Q: What does PET-OMAD-S (machine-learned potential) give for a neutral H interstitial defect in rhombohedral Cu2Ni3Ge2 [R-3m, No. 166] (28-atom supercell, referenced to the pure elements)?
A: The ΔEf is 0.40 eV.